{"compound": "Zr4Al3", "space_group": "P6/mmm", "method": "r2SCAN meta-GGA", "N(EF) [per eV per atom]": 0.47}
{"compound": "ZrAu₆Zn", "space_group": "C2/m, #12", "method": "r2SCAN meta-GGA", "N(EF) [per eV per atom]": 0.33}
{"compound": "Sc₂Ru₅GaSi₂", "space_group": "P4/mbm, #127", "method": "r2SCAN meta-GGA", "N(EF) [per eV per atom]": 0.63}
{"compound": "MgIn₅Sn₄", "space_group": "P4/mmm, #123", "method": "r2SCAN meta-GGA", "N(EF) [per eV per atom]": 0.48}
{"compound": "CaCo₃B₂", "space_group": "P6/mmm, #191", "method": "r2SCAN meta-GGA", "N(EF) [per eV per atom]": 0.27}
{"compound": "LaIr₂Si₂", "space_group": "P4/nmm, #129", "method": "r2SCAN meta-GGA", "N(EF) [per eV per atom]": 0.54}
{"compound": "Hf₂ReRh", "space_group": "Fm3̄m, #225", "method": "r2SCAN meta-GGA", "N(EF) [per eV per atom]": 0.20}
{"compound": "LaSiP", "space_group": "Cmcm, #63", "method": "r2SCAN meta-GGA", "N(EF) [per eV per atom]": 0.21}
{"compound": "CoHf₆N₄", "space_group": "Cmcm, #63", "method": "r2SCAN meta-GGA", "N(EF) [per eV per atom]": 0.32}
{"compound": "Rh5B2", "space_group": "C2/c", "method": "r2SCAN meta-GGA", "N(EF) [per eV per atom]": 0.98}
{"compound": "Zr2NiPd3Al2", "space_group": "P3m1", "method": "r2SCAN meta-GGA", "N(EF) [per eV per atom]": 0.67}
{"compound": "La5Au2Ga", "space_group": "I4/mcm", "method": "r2SCAN meta-GGA", "N(EF) [per eV per atom]": 0.96}
{"compound": "Nb₃WTe₇Se", "space_group": "R3m, #160", "method": "r2SCAN+rVV10", "N(EF) [per eV per atom]": 0.31}
{"compound": "L21 YAu₂In", "method": "r2SCAN meta-GGA", "N(EF) [per eV per atom]": 0.39}
{"compound": "Nb₂FeIr₅", "space_group": "Amm2, #38", "method": "r2SCAN meta-GGA", "N(EF) [per eV per atom]": 0.59}
{"compound": "ScMgRhGa", "space_group": "F4̄3m, #216", "method": "r2SCAN meta-GGA", "N(EF) [per eV per atom]": 0.48}